[r2SCAN+rVV10] melt-quenched amorphous Ti₀.₅₅Hf₀.₂₇Al₀.₁₈Ox (remark: a learned potential made the glass; this method failed its lab check; its conductivities tend to be low): Allen-Feldman thermal conductivity (100 K) = 0.428 W/(m K), Allen-Feldman thermal conductivity (150 K) = 0.643 W/(m K), Allen-Feldman thermal conductivity (200 K) = 0.807 W/(m K), Allen-Feldman thermal conductivity (250 K) = 0.929 W/(m K), Allen-Feldman thermal conductivity (400 K) = 1.13 W/(m K), Allen-Feldman thermal conductivity (500 K) = 1.19 W/(m K)
[r2SCAN+rVV10] melt-quenched amorphous silicon-boron-carbon (5 at.% Si, 28 at.% B and 67 at.% C, mass density 2.778 g cm⁻³) (remark: a learned potential made the glass; this method failed its lab check; its conductivities tend to be low): Allen-Feldman thermal conductivity (600 K) = 2.55 W/(m K)
[r2SCAN+rVV10] melt-quenched amorphous Si-Al-O-N (cation ratio Si:Al = 73:27, N/(N+O) = 0.2) (remark: a learned potential made the glass; this method failed its lab check; its conductivities tend to be low): Allen-Feldman thermal conductivity (600 K) = 1.30 W/(m K)
[r2SCAN+rVV10] amorphous Zr60Nb40 oxide (remark: a learned potential made the glass; this method failed its lab check; its conductivities tend to be low): Allen-Feldman thermal conductivity (600 K) = 1.13 W/(m K)
[r2SCAN+rVV10] amorphous Hf53Ba35Zr12 oxide (remark: a learned potential made the glass; this method failed its lab check; its conductivities tend to be low): Allen-Feldman thermal conductivity (600 K) = 0.674 W/(m K)
[r2SCAN+rVV10] melt-quenched amorphous Ta₀.₇₁Al₀.₁₇Y₀.₁₂Ox (remark: a learned potential made the glass; this method failed its lab check; its conductivities tend to be low): Allen-Feldman thermal conductivity (100 K) = 0.356 W/(m K), Allen-Feldman thermal conductivity (150 K) = 0.482 W/(m K), Allen-Feldman thermal conductivity (200 K) = 0.571 W/(m K), Allen-Feldman thermal conductivity (250 K) = 0.637 W/(m K), Allen-Feldman thermal conductivity (400 K) = 0.750 W/(m K), Allen-Feldman thermal conductivity (500 K) = 0.788 W/(m K)
[r2SCAN+rVV10] melt-quenched amorphous Al₀.₅₇Si₀.₃₆Mg₀.₀₇Ox (remark: a learned potential made the glass; this method failed its lab check; its conductivities tend to be low): Allen-Feldman thermal conductivity (600 K) = 1.39 W/(m K)
[r2SCAN+rVV10] melt-quenched amorphous tantalum niobium oxide (Nb/(Ta+Nb) = 0.46) (remark: a learned potential made the glass; the cells have voids; this method failed its lab check; its conductivities tend to be low): Allen-Feldman thermal conductivity (100 K) = 0.336 W/(m K), Allen-Feldman thermal conductivity (150 K) = 0.452 W/(m K), Allen-Feldman thermal conductivity (200 K) = 0.535 W/(m K), Allen-Feldman thermal conductivity (250 K) = 0.595 W/(m K), Allen-Feldman thermal conductivity (400 K) = 0.699 W/(m K), Allen-Feldman thermal conductivity (500 K) = 0.734 W/(m K)